RbLaTe2O8 (C2/c) by r²SCAN shifted to the HSE06 gap => refractive index nb at 589 nm 1.92, principal refractive index at 589 nm (axis inclined 15° to c) 1.92, index of refraction at 589 nm along a principal axis tilted 54° from a 1.95
CuPSe (Pnma) by r²SCAN+SOC (remark: The undoped crystal's own electrons and holes change the coefficient by 10 μV/K or more up to 10²¹ per cm³ at 300 K, up to 10²¹ at 600 K and up to 10²¹ at 900 K, and the second set's often at heavier doping and lower temperature too. Those values, of which some even have their sign reversed, hang on the overlap, and on giving electrons and holes the same relaxation time. r2SCAN can close a real gap) => undoped thermopower at room temperature with ∇T along c 11 μV K⁻¹, undoped thermopower at 600 K with ∇T along c 52 μV K⁻¹, undoped thermopower at 900 K with ∇T along c 86 μV K⁻¹
NaGdO2 (I41/amd) by DFT (r2SCAN) => modulus of rigidity (G) 55.7 GPa, modulus of elasticity in tension 141 GPa, Poisson's ratio (μ) 0.26, volumetric mass density 6.22 g cm⁻³, K 89.6 GPa, universal elastic anisotropy index 0.72
D022-ordered CrNi3 by DFT (r2SCAN) => mean Cr Bader volume 9.6 Å³, mean Ni Bader volume 11.4 Å³
Ru2RhCoAl4 (R3m), (11-20) slab, 4.2 Å thick by hybrid DFT (HSE06) => net magnetization 0.29 μB per atom
La10S19 (P42/n) by hybrid DFT (HSE06) => calculated E_gap 1.39 eV
MgCd2Zn3S6 (P3m1), P3m1 order with 7% unlike pairs by hybrid DFT (HSE06) => volume 22.1 Å^3/atom
TaAgGa (P4/nmm) by DFT-PBEsol (remark: without LO-TO splitting) => ω_max(Γ) 183 1/cm
Nb5Ni (Cmmm), at 10 GPa by DFT (r2SCAN) => N(E) within ~0.2 eV of EF 0.891 states/eV per atom
Zr4GaSnC2 (P-6m2) by SevenNet-l3i5 (machine-learned potential) => Hill-averaged shear modulus GH 58.54 GPa, polycrystalline Young's modulus (Hill) 152.4 GPa, stiffness matrix element C11 207.8 GPa, stiffness matrix element C12 92.30 GPa, stiffness matrix element C13 89.60 GPa, stiffness matrix element C33 193.7 GPa
anorpiment (As2S3), As-site Ge, 2i site at (0.06, 0.14, 0.33), under the growth conditions most favorable for the defect by r²SCAN+rVV10 with HSE06 band edges => ΔEf(q = +1) with the Fermi energy at the VBM 0.95 eV, ΔEf(q = 0) with the Fermi energy at the VBM 1.10 eV, ΔEf(q = -1) with the Fermi energy at the VBM 2.08 eV
YAlCO (P63mc) by AFQMC on the volume (with the RPA's size correction) => AFQMC bulk modulus 164.7 GPa, volume from auxiliary-field quantum Monte Carlo 13.39 Å^3/atom, relative AFQMC correction to the equilibrium volume 0.1 %
SrHSI (P63mc) by PET-OMat-S (machine-learned potential) => compression modulus 19 GPa
Hf4InGaC2 (P-6m2) by DFT (r2SCAN) => absorption cross section per unit volume of a small sphere in water from 400 to 700 nm 15 μm²/μm³, absorption cross section per unit volume of a small sphere in water from 700 to 1350 nm 5.7 μm²/μm³
TlMoHBr6 (C2) by r²SCAN+U+rVV10 shifted to the HSE06 gap => index of refraction at 589 nm along a principal axis tilted 8° from a 1.20, refractive index nb at 589 nm 1.88, RI at 589 nm (close to the ab-plane normal) 2.35
Nd14O20Se (P-3), (0001) slab by r²SCAN+U => surface energy 0.93 J/m²
Ba2Ni5Zn12 (R-3m) by DFT (r2SCAN) => Vzz at the Ba nucleus 13.5 ×10²¹ V/m², Ba quadrupolar asymmetry parameter ηQ 0.00, size of the Ba NMR quadrupolar coupling CQ 77.2 MHz, max. NQR freq. (Ba) 38.6 MHz
Y3VO6 (R-3) by hybrid DFT (HSE06) => calculated E_gap 3.09 eV
LiAlSi2O6 (C2/c), Li-site Ni by r²SCAN with HSE06 band edges (remark: further charges may be stable) => E(3-/-) - E_VBM 6.43 eV, E_CBM - E(3-/-) 1.11 eV
MgZn5S4Te2 (R3) by r²SCAN0 => calculated E_gap 3.43 eV
Mg3Zn5Ga6 (Pmmn) by DFT (r2SCAN) => ⟨q_Bader⟩(Mg) 1.58 e, ⟨q_Bader⟩(Zn) -0.33 e, ⟨q_Bader⟩(Ga) -0.51 e
CaAlSiN3 (Cc) by DFT (r2SCAN) => lattice parameter a 9.844 Å, cell length b 5.647 Å, lattice angle β 90.14 °
Pnma SrNbO3(010) on P4mm PbTiO3(100) by r²SCAN+rVV10 with HSE06 band edges (remark: this method failed a lab check: a barrier's change between two metals on one substrate) => n-SBH 0.29 eV, p-SBH 2.56 eV
amorphous Si92Ca8 oxide by r²SCAN+rVV10 (remark: a learned potential made the glass) => harmonic vibrational heat capacity per unit mass at 500 K 0.959 J g⁻¹ K⁻¹, harmonic vibrational heat capacity per unit mass at 600 K 1.02 J g⁻¹ K⁻¹
Li5NbO5 (C2/m), (001) surface, ending in half a plane of Li over Li and O, from the bulk band edges by hybrid DFT (HSE06) => conduction band minimum below the vacuum level 0.54 eV
amorphous Ge50Se29Te21 by r²SCAN with HSE06's shift (remark: a learned potential made the glass) => n at 1550 nm 4.111
Mn3O4F2 (P21/c) by hybrid DFT (HSE06) => calculated direct gap Eg^dir 1.79 eV
RbLaO2 (R3m) by DFT (r2SCAN) (remark: doubtful) => hole effective mass (harmonic mean over directions) 2.879 m0
La3PoI7 (P3m1) by r²SCAN+rVV10 => volume 46.3 Å^3/atom
CsPbBr2Cl (Cmcm) by r²SCAN+rVV10 shifted to the HSE06 gap => RI at 589 nm (along a) 2.07, refractive index nb at 589 nm 2.01, refractive index at 589 nm for light polarized along c 2.00
RbCuCoCl4 (P21/m) by r²SCAN+U+rVV10 shifted to the HSE06 gap => refractive index nb at 589 nm 1.74, n(589 nm, E ⊥ ab) 1.75, RI at 589 nm (along a) 1.89
NaBaAgSnS4 (I-4) by PET-OMat-S (machine-learned potential) => stiffness matrix element C11 62.16 GPa, stiffness matrix element C12 33.52 GPa, stiffness matrix element C13 25.33 GPa, stiffness matrix element C33 38.93 GPa, stiffness matrix element C44 13.42 GPa